| compound | space group | theory | saturation magnetic polarisation Js [T] |
|---|---|---|---|
| La7OsBr12 | R-3 | r2SCAN+rVV10 | 0.017 |
| MnMgNa2F6 | P2_1/c | r2SCAN+U | 0.49 |
| CsGeVI6 | C2 | r2SCAN+U+rVV10 | 0.058 |
| Y2NpO6 | Immm | DFT-r2SCAN | 0.10 |